{"formula": "triclinic AgCoF6", "sg": "P-1", "xc": "r2SCAN+U+rVV10", "ΔHf [eV atom⁻¹]": -1.62}
{"formula": "SrAg2Sn2", "sg": "I4/mmm", "xc": "DFT-r2SCAN", "CIE L*": 83, "a* coordinate in CIELAB color space": 7, "CIELAB b*": 17, "CIELAB chroma C*": 18}
{"formula": "monoclinic AlTa(PO4)2(SO4)", "sg": "Cc", "xc": "DFT-r2SCAN", "minimum S–O interatomic distance [Å]": 1.45, "minimum P–O interatomic distance [Å]": 1.49, "minimum Al–O interatomic distance [Å]": 1.84, "minimum Ta–O interatomic distance [Å]": 1.89}
{"formula": "orthorhombic vanadium disilicide (VSi2)", "sg": "Cmcm", "xc": "PET-OMAD-S (machine-learned potential)", "remark": "doubtful: it relaxed to a cell whose proportions differ from the given one's by over 8%", "frequency of the lowest Γ-point optical mode (negative values denote imaginary frequencies) [cm⁻¹]": 188.6}
{"formula": "HgSbP", "sg": "Cm", "case": "-0.8% uniaxial strain along [010]", "xc": "r2SCAN+D3(BJ)", "largest Hg–ligand distance in the first coordination shell [Å]": 3.757, "strain averaged over the two transverse directions [%]": 0.391}
{"formula": "monoclinic Sc2O(TeO3)2", "sg": "C2/c", "xc": "DFT-r2SCAN", "hole eff. mass (a direction) [m0]": 5.9, "mh* (∥ b) [m0]": 6.5, "out-of-plane hole effective mass (⊥ ab) [m0]": 22}
{"formula": "Al6As5Sb", "sg": "C222", "xc": "DFT-PBEsol", "remark": "doubtful", "ε(0)": 12.0}
{"formula": "cubic TiTaCrIr", "sg": "F-43m", "xc": "DFT-r2SCAN", "mean net atomic charge of Ti from Bader analysis [e]": 1.42, "mean net atomic charge of Ta from Bader analysis [e]": 1.01, "mean net atomic charge of Cr from Bader analysis [e]": -0.10, "mean net atomic charge of Ir from Bader analysis [e]": -2.33}
{"formula": "Magnéli phase Ti5O9", "xc": "r2SCAN+U", "45 component of the elastic stiffness tensor in Voigt notation [GPa]": -8.5, "46 component of the elastic stiffness tensor in Voigt notation [GPa]": 8.7, "56 component of the elastic stiffness tensor in Voigt notation [GPa]": 8.7}
{"formula": "tetragonal Mn3FePt12", "sg": "P4/mmm", "xc": "DFT-r2SCAN", "remark": "metallic, and in good metals electrons carry most of the heat", "K/G": 2.50, "vl [km s⁻¹]": 4.47, "transverse acoustic velocity [km s⁻¹]": 2.28, "average elastic wave velocity vm [km s⁻¹]": 2.56, "Debye temperature [K]": 309, "lower limit of lattice thermal conductivity [W/m-K]": 0.83}
{"formula": "monoclinic Ni3PtTe8", "sg": "C2/m", "xc": "r2SCAN+rVV10", "mean net atomic charge of Ni from Bader analysis [e]": 0.08, "mean net atomic charge of Pt from Bader analysis [e]": -0.47, "mean net atomic charge of Te from Bader analysis [e]": 0.03}
{"formula": "orthorhombic Zn5Ga2Al2", "sg": "Imma", "xc": "DFT-r2SCAN", "minimum Zn–Ga interatomic distance [Å]": 2.56, "nearest-neighbour spacing d(Zn–Zn) [Å]": 2.60, "minimum Zn–Al interatomic distance [Å]": 2.64}
{"formula": "tetragonal Cs2OsO2F4", "sg": "I4/mmm", "xc": "DFT-HSE06", "calculated direct gap Eg^dir [eV]": 3.16, "calculated band-gap energy (incl. SOC) [eV]": 3.12, "calculated direct band gap with SOC [eV]": 3.13}
{"formula": "orthorhombic SrLaCu", "sg": "Cmcm", "xc": "DFT-r2SCAN", "mass density [g/cm3]": 4.583, "average nearest-neighbor distance ⟨dNN⟩ [Å]": 3.098, "length of lattice vector a [Å]": 4.001, "b-axis lattice constant [Å]": 23.65, "unit-cell edge length c [Å]": 4.442, "average first-shell bond length around the Sr site [Å]": 3.613}
{"formula": "cubic Co3Ni", "sg": "Pm-3m", "xc": "DFT (LDA)", "frequency of the lowest Γ-point optical mode (negative values denote imaginary frequencies) [cm⁻¹]": 193.4}
{"formula": "tetragonal CdIn2CrCl6", "sg": "I4/m", "xc": "r2SCAN+U+rVV10", "effective density of states in the valence band at room temperature [cm⁻³]": 2.6e+19, "splitting between the top valence band and the next same-spin band [eV]": 1.01, "depth of the opposite-spin valence-band top below the VBM [eV]": 1.06}
{"formula": "tetragonal Li2LaSi2", "sg": "P4/mmm", "xc": "PET-OMAD-S (machine-learned potential)", "remark": "without LO-TO splitting", "highest Γ-point phonon frequency [cm⁻¹]": 384}
{"formula": "CdCN2", "sg": "R-3m", "xc": "DFT-r2SCAN", "mass density [g/cm3]": 4.80, "ΔE vs. competing phases [meV/atom]": -12, "cohesive energy (E_coh) [eV atom⁻¹]": 4.58}
{"formula": "orthorhombic FrAuUTe3", "sg": "Cmcm", "xc": "r2SCAN+rVV10", "barycentre of the filled part of the Te 5s band referenced to the valence band edge Ev [eV]": -10.75, "electron occupation of the 5p subshell per tellurium atom": 4.5, "barycentre of the filled part of the Te 5p band referenced to the valence band edge Ev [eV]": -2.14}
{"formula": "orthorhombic Ba2Sm2Fe4O11", "sg": "Cmmm", "xc": "r2SCAN+U", "remark": "without LO-TO splitting", "highest Γ-point phonon frequency [cm⁻¹]": 742}
{"formula": "FeNi2Zn", "sg": "Cmmm", "xc": "DFT-r2SCAN", "volume-specific absorption cross-section σ_abs/V of a small sphere in H₂O (400–700 nm) [μm²/μm³]": 14, "volume-specific absorption cross-section σ_abs/V of a small sphere in H₂O (700–1350 nm) [μm²/μm³]": 6.1}
{"formula": "triclinic Te2O3F2", "sg": "P-1", "case": "C_O defect, Wyckoff position 2i (0.01, 0.87, 0.7)", "xc": "r2SCAN+rVV10 with HSE06 band edges", "remark": "further charges may be stable", "ZPL position for electron capture by a center of charge -1 [eV]": 2.43, "reorganisation energy λ for electron capture by a centre of charge -1 [eV]": 1.43, "average vibrational quantum for electron capture by a centre of charge -1 [meV]": 37, "lower-bound Huang-Rhys factor for capture of an electron by the defect with charge -1": 38.2, "classical barrier height Eb for radiationless electron capture at defect charge -1 [eV]": 0.17, "photoluminescence peak energy for radiative recombination of a conduction-band electron with the defect in charge state -1 [eV]": 1.00}
{"formula": "HfCu4ZnAl2", "sg": "R-3m", "xc": "DFT-r2SCAN", "partial DOS of Hf 5d states at EF per eV and Hf atom": 1.07, "partial DOS of Cu 3d states at EF per eV and Cu atom": 0.12, "partial DOS of Zn 3d states at EF per eV and Zn atom": 0.011, "partial DOS of Al 3p states at EF per eV and Al atom": 0.42}
{"formula": "orthorhombic Ni4SiP", "sg": "Pnma", "xc": "DFT-r2SCAN", "magnetic moment per atom [μ_B/atom]": 0.00}
{"formula": "SrScSi4N7", "sg": "P63mc", "xc": "DFT-r2SCAN", "mean on-site force constant Φii of Sr [N/m]": 86, "mean on-site force constant Φii of Sc [N/m]": 236, "mean on-site force constant Φii of Si [N/m]": 555, "mean on-site force constant Φii of N [N/m]": 371}
{"formula": "CrPd5", "sg": "P-62m", "xc": "DFT-r2SCAN", "electronic DOS at the Fermi energy [per eV per atom]": 1.35}
{"formula": "cubic Ti6SnSb", "sg": "Pm-3", "xc": "DFT-r2SCAN", "ΔHf [eV atom⁻¹]": -0.39}
{"formula": "tetragonal LiTlFeBr4", "sg": "I-4", "xc": "r2SCAN+U+rVV10 shifted to the HSE06 gap", "long-wavelength refractive index": 1.90, "electronic dielectric constant": 3.61, "refractive index at a wavelength of 589 nm": 1.95, "long-wavelength birefringence": 0.061, "optical anisotropy Δn (589 nm)": 0.067, "Vd": 22}
{"formula": "trigonal HfSnTe4", "sg": "P-3m1", "case": "at p = 4 GPa", "xc": "r2SCAN+D3(BJ)", "density of electronic states g(E) within roughly 0.4 eV on either side of the Fermi level [states/eV per atom]": 0.308}
{"formula": "CsNa2RhCl6", "sg": "R-3", "case": "on the lattice of CsAg2RhCl6", "xc": "DFT-PBEsol", "ε(0)": 4.9}
{"formula": "CdZnSe2", "sg": "Cm", "xc": "HSE06 with spin–orbit coupling", "intrinsic Seebeck coefficient at 900 K [μV K⁻¹]": -706}
{"formula": "rhombohedral ordered Ga0.8Al0.2Sb", "sg": "R3m", "xc": "r2SCAN+rVV10", "hole eff. mass (ab plane) [m0]": 0.28, "hole effective mass along c [m0]": 0.37}